Formula  Space group  Method  Result
half-Heusler YPtSb(100) slab  -  PBEsol  γ_surf 1.29 J m⁻²
Al4BSb5  R3m  PET-OMAD-S (machine-learned potential)  compression modulus 55 GPa
Cmc21 Si2N2O(110) on Fd-3m C(100)  -  r²SCAN+rVV10 with HSE06 band edges  valence band offset ΔEv (positive if lower in C) -1.60 eV; conduction band offset ΔEc (positive if lower in C) -0.254 eV
MgGe2Te3  Immm  r²SCAN+rVV10  compression modulus 54 GPa